[DFT-PBEsol] Mg₂Si₃GeO₁₀ (#2) (remark: without LO-TO splitting): highest zone-center phonon frequency = 1016 cm-1
[DFT-r2SCAN] Ga7As5Sb2 (I-4m2) (remark: without LO-TO splitting): highest zone-center phonon frequency = 269 cm-1
[DFT-r2SCAN] BaGa₂As₂O₇ (#155) (remark: without LO-TO splitting): highest zone-center phonon frequency = 962 cm-1
[DFT-r2SCAN] AgSc(CO₃)₂ (#15) (remark: without LO-TO splitting): highest zone-center phonon frequency = 1568 cm-1
[r2SCAN+U] tavorite-type ferric hydroxysulfate (remark: has imaginary modes; without LO-TO splitting): highest zone-center phonon frequency = 3684 cm-1
[DFT-r2SCAN] AcSBr (#129), +1.2% strain applied along the [001] axis (remark: without LO-TO splitting): highest zone-center phonon frequency = 251 cm-1
[PET-OMAD-S (machine-learned potential)] SnGe₄Pb (#156) (remark: without LO-TO splitting): highest zone-center phonon frequency = 248 cm-1
[DFT-r2SCAN] Ca₂ScVO₆ (#14) (remark: without LO-TO splitting): highest zone-center phonon frequency = 789 cm-1
[CHGNet 0.3.0 (machine-learned potential)] W₂AuPd₃ (#25), +1.6% strain applied along the [001] axis (remark: without LO-TO splitting): highest zone-center phonon frequency = 161 cm-1
[DFT-r2SCAN] Mg₂SSe (#166), (0001) plane strained biaxially by +1%, remaining dimensions unchanged (remark: without LO-TO splitting): highest zone-center phonon frequency = 344 cm-1
[MACE-MPA-0 (machine-learned potential)] V5ReRu4 (P4/mmm) (remark: without LO-TO splitting): highest zone-center phonon frequency = 289 cm-1
[DFT-r2SCAN] BaScBSe₄ (#11) (remark: has imaginary modes; without LO-TO splitting): highest zone-center phonon frequency = 593 cm-1
[PET-OMat-S (machine-learned potential)] SrAgTeCl (#129) (remark: without LO-TO splitting): highest zone-center phonon frequency = 220 cm-1
[DFT-PBEsol] K₂NaZnF₆ (#87) (remark: without LO-TO splitting): highest zone-center phonon frequency = 463 cm-1
[SevenNet-l3i5 (machine-learned potential)] LiAlHf2O6 (Pmm2) (remark: without LO-TO splitting): highest zone-center phonon frequency = 819 cm-1
[DFT-r2SCAN] MnP-type tungsten monophosphide, +1% (010) biaxial strain (remark: without LO-TO splitting): highest zone-center phonon frequency = 415 cm-1